{"compound": "Co2Pd2Cu", "space_group": "I4mm", "method": "mBEEF", "unit cell volume [Å³]": 126.7, "number of atoms in the cell": 10}
{"compound": "ZrS₂I₂", "space_group": "C2/m", "method": "r²SCAN+rVV10", "volume of the conventional unit cell (20 atoms) [Å³]": 630.2}
{"compound": "MgBaAsBr", "space_group": "P4/nmm", "method": "HSE06", "conventional cell volume (Z = 2) [Å³]": 235.6}
{"compound": "WHfS₂Se₂", "space_group": "P3̄m1", "method": "rVV10", "cell volume V [Å³]": 131.4, "number of atoms in the cell": 6}
{"compound": "KCrMoS4", "space_group": "Pm", "method": "r²SCAN+rVV10", "unit cell volume [Å³]": 151.3, "number of formula units Z": 1}
{"compound": "Zr₃TaC₂N₂", "space_group": "Cmmm", "method": "r²SCAN", "unit cell volume (Z = 2) [Å³]": 192.6, "volume per atom [Å³]": 12.04}
{"compound": "α-cristobalite SiO₂", "space_group": "P4₁2₁2", "method": "MACE-MPA-0+D3(BJ) (machine-learned potential)", "cell volume V [Å³]": 168.1, "number of formula units Z": 4}
{"compound": "GeSi7", "space_group": "Cm", "method": "LC-ωPBE", "unit-cell volume [Å³]": 316.7, "number of atoms in the cell": 16}